Q: What does DFT (r2SCAN) give for SrCa2LaCo (P4/mmm)?
A: The Weiss temperature θ_W is 182 K.

Q: What does DFT (r2SCAN) give for TiFe2Al (Fm-3m)?
A: The E_f is -0.28 eV/atom.

Task: estimate the r²SCAN and r²SCAN+rVV10 result for CHKN2 (P212121) (remark: signs depend on the cell's orientation).
Answer: electronic contribution to the Pockels coefficient r41 -0.13 pm/V, electronic contribution to the Pockels coefficient r63 -0.13 pm/V and electronic contribution to the Pockels coefficient r52 -0.13 pm/V

Task: estimate the DFT (r2SCAN) result for Mg5RhAu4 (P4/mmm).
Answer: CIELAB lightness L* 92, CIELAB a* 0.00, colour coordinate b* 4 and colour coordinate C* (CIELAB) 4

Q: What does DFT (r2SCAN) give for Cs2WO2S2 (C2/c)?
A: The E_f is -1.83 eV/atom.

Q: What does DFT (PBEsol) give for Zr2Cu3In2 (R-3m) (in the Zr2Ir3In2 lattice)?
A: The density of states N(E) averaged over approximately E_F ± 0.2 eV is 0.668 states/eV per atom.

Q: What does DFT (r2SCAN) give for MgSi(BO3)2 (R-3)?
A: The volume per atom is 8.2 Å³/atom.

Q: What does DFT (r2SCAN) give for Fe2CoAl (Immm)?
A: The Fe 3d orbital occupancy per atom is 6.8, the centre of gravity of the occupied Fe 3d states with respect to the Fermi energy is -2.61 eV, the Co 3d orbital occupancy per atom is 7.9, the centre of gravity of the occupied Co 3d states with respect to the Fermi energy is -2.38 eV, the Al 3p orbital occupancy per atom is 2.6 and the centre of gravity of the occupied Al 3p states with respect to the Fermi energy is -3.95 eV.

Q: What does DFT (r2SCAN) give for Pd3Bi2S2 (I213)?
A: The room-temperature resistivity is 40.0 micro-ohm cm.

Task: estimate the DFT (r2SCAN) result for Sc6MnRh5 (Immm).
Answer: d ln μ/d ln V of the magnetic moment μ 0.98

Q: What does DFT (r2SCAN) give for FeNi5 (Cmmm)?
A: The iron 3d density of states at the Fermi energy per eV per iron atom is 0.30 and the nickel 3d density of states at the Fermi energy per eV per nickel atom is 0.56.

Task: estimate the DFT (r2SCAN) result for LaOs2GeSi (I4mm).
Answer: calculated E_g 0.00 eV

Task: estimate the hybrid DFT (HSE06) result for lanthanum oxytelluride (I4/mmm).
Answer: calculated E_g 2.78 eV

Task: estimate the DFT (r2SCAN) result for tetragonal zirconium oxysulfide (at a temperature of 600 K).
Answer: a-axis κ_ph within one 100 nm crystallite 8.0 W/(m K), b-axis lattice thermal conductivity of a single 100 nm grain 8.0 W/(m K) and c-axis κ_ph within one 100 nm crystallite 3.8 W/(m K)

Q: What does r²SCAN+SOC give for HfZrTiPd4As4 (Pm) (remark: The undoped crystal's own electrons and holes change the coefficient by 10 μV/K or more up to 10²⁰ per cm³ at 300 K, up to 10²¹ at 600 K and up to 10²¹ at 900 K, and the second set's often at heavier doping and lower temperature too. Those values hang on the overlap, and on giving electrons and holes the same relaxation time. r2SCAN can close a real gap. HSE06 gives these bands no gap)?
A: The σ/τ (no doping, third principal direction, T = 300 K) is 6.3 ×10¹⁸ per Ω m s, the σ/τ (no doping, third principal direction, T = 600 K) is 8.4 ×10¹⁸ per Ω m s and the σ/τ (no doping, third principal direction, T = 900 K) is 10 ×10¹⁸ per Ω m s.

Q: What does GW (G₀W₀@r²SCAN) give for LaGaOSe2 (Pca21)?
A: The calculated largest spacing between adjacent energy levels near the Fermi level is 2.805 eV and the calculated energy of the lowest unoccupied state relative to the highest occupied state is 2.805 eV.

Task: estimate the DFT (r2SCAN) result for BePb3Sn2Te6 (C2/m).
Answer: m_e* 0.17 m₀

Task: estimate the r²SCAN+rVV10 result for C16H14CuO6 (P21/c).
Answer: elastic constant C44 12.4 GPa, elastic constant C55 5.9 GPa, elastic constant C66 8.3 GPa, elastic constant C15 2.8 GPa, elastic constant C25 0.5 GPa and elastic constant C35 0.1 GPa

Q: What does DFT (r2SCAN) give for TiCoAl5 (P4/mmm)?
A: The lattice parameter a is 4.025 Å, the unit cell dimension c is 6.494 Å, the mass density is 3.815 g/cm3, the mean nearest-neighbour (NN) spacing is 2.511 Å and the mean nearest-neighbour (NN) distance of titanium for a coordination number of 12 is 2.816 Å.

Task: estimate the r²SCAN with HSE06 band edges result for the yttrium self-interstitial in RbYO2 (R-3m) (remark: further charges may be stable).
Answer: trap level E_t − E_v (3+/1+) 3.83 eV and trap depth E_c − E_t (3+/1+) 1.33 eV

Q: What does r²SCAN+rVV10 give for P6/mmm LaCu2(10-11) on Fm-3m MgO(100), fit 2?
A: The minimum distance across the interface d_min is 2.28 Å and the interfacial dipole is 1.07 eV.

Q: What does hybrid DFT (HSE06) give for RhSn2 (Fm-3m)?
A: The lowest q = 0 optical phonon frequency ν_opt (minus sign if imaginary) is 142.9 cm^-1.

Q: What does DFT (r2SCAN) give for Zr4IrAl (I422)?
A: The incompressibility is 128 GPa.

Q: What does HSEsol give for BeAl3As3Se (Pmn21)?
A: The total (electronic + ionic) dielectric constant is 9.8.